DFT results

| formula | symmetry | theory | remark | result | measured |
|---|---|---|---|---|---|
| Mo2IBr6 | Cm | r2SCAN meta-GGA | - | calculated minimum direct band gap 0.95 eV | - |
| tetragonal NNa4O4Re | I4 | HSE06 hybrid DFT | - | calculated minimum direct band gap 4.05 eV | - |
| trigonal F2N2O2Zr3 | P-3m1 | r2SCAN meta-GGA | - | calculated minimum direct band gap 2.51 eV | - |
| Pr2O3 | R-3c | HSE06 hybrid DFT | 4f levels left out | calculated minimum direct band gap 5.56 eV | - |
| triclinic Ca5F38Ge2Ti5 | P-1 | r²SCAN+U | - | calculated minimum direct band gap 4.82 eV | - |
| tetragonal CaO4W | I41/a | DFT (PBEsol) | - | calculated minimum direct band gap 4.09 eV | - |
| tetragonal O4PaRbSr | I4mm | r2SCAN meta-GGA | - | calculated minimum direct band gap 3.78 eV | - |
| orthorhombic AgAuF4 | Immm | HSE06 hybrid DFT | - | calculated minimum direct band gap 3.35 eV | - |
| rhombohedral F3KPb | R3c | HSE06 hybrid DFT | - | calculated minimum direct band gap 5.75 eV | - |
| orthorhombic Pd2S4Se | Cmcm | HSE06 hybrid DFT | - | calculated minimum direct band gap 1.32 eV | - |
| PbZnF6 | R-3 | HSE06 hybrid DFT | - | calculated minimum direct band gap 4.13 eV | - |
| tetragonal Ba2O8Si2Sn | P4bm | r2SCAN meta-GGA | - | calculated minimum direct band gap 3.64 eV | - |
| orthorhombic AgF6LiNi2 | Immm | DFT (PBEsol) | - | calculated minimum direct band gap 1.28 eV | - |
| triclinic Cl11N3P4 | P1 | r2SCAN meta-GGA | - | calculated minimum direct band gap 3.50 eV | - |
| half-Heusler GaLiSi | - | DFT (PBE) | - | calculated minimum direct band gap 1.18 eV | - |
| tetragonal AgCuI2 | P-4m2 | HSE06 hybrid DFT | - | calculated minimum direct band gap 2.43 eV | - |
| monoclinic FePS | P21/c | HSE06 hybrid DFT | - | calculated minimum direct band gap 2.29 eV | - |
| BaGeOS2 | Ama2 | HSE06 hybrid DFT | - | calculated minimum direct band gap 4.29 eV | - |
| monoclinic Ge2I6Ru | C2/m | HSE06 hybrid DFT | - | calculated minimum direct band gap 1.52 eV | - |
| RbCuSe | P63/mmc | HSE06 hybrid DFT | - | calculated minimum direct band gap 1.31 eV | - |
| monoclinic Cl6K2MnNa | P21/c | r²SCAN+U | - | calculated minimum direct band gap 0.74 eV | - |
| trigonal Mg2Mo3O8 | P3m1 | r2SCAN meta-GGA | - | calculated minimum direct band gap 1.91 eV | - |
| rhombohedral Lu4Nb2O11 | R32 | HSE06 hybrid DFT | - | calculated minimum direct band gap 5.65 eV | - |
| orthorhombic CdCsLuTe3 | Cmcm | HSE06 hybrid DFT | - | calculated minimum direct band gap 2.31 eV; theoretical density 5.86 g/cm3; formation energy with respect to competing phases -8 meV atom⁻¹ | density 6.106 g/cm³ (orthorhombic, X-ray density) |
| cubic ILi | - | r²SCAN+D4 | - | calculated minimum direct band gap 5.20 eV | band gap 6.1 eV (rock salt, mostly low-temperature values) |
| RbAsCl4 | P-1 | r²SCAN+rVV10 | - | calculated minimum direct band gap 3.45 eV | - |
| MnTiO2F2 | I41md | r²SCAN+U | - | calculated minimum direct band gap 2.28 eV | - |
| tetragonal AlCd2N4P | I-42m | r²SCANh | - | calculated minimum direct band gap 2.35 eV; theoretical density 5.91 g/cm3; formation energy with respect to competing phases 154 meV atom⁻¹ | - |
| SnWO4 | I41/a | HSE06 hybrid DFT | - | calculated minimum direct band gap 3.39 eV | SnWO4 (β (cubic), P213): band gap 2.7 eV (direct, approximate) |
| monoclinic IrLi4MgO6 | C2 | r2SCAN meta-GGA | - | calculated minimum direct band gap 0.99 eV | - |
| orthorhombic Br2HfK4Te3 | Cmcm | r²SCAN+rVV10 | - | calculated minimum direct band gap 0.70 eV | - |
| ThOsO4F4 | F-43m | HSE06 hybrid DFT | - | calculated minimum direct band gap 3.79 eV | - |